Formula, Space group, Method, Remark, Result
In2UO6, "P321, No. 150", DFT (r2SCAN), -, net magnetic moment 0.00 μB/formula unit
Nb2CoSb, "P2_1/m, No. 11", DFT (LDA), another spin order may be lower, total magnetization per formula unit 0.66 μ_B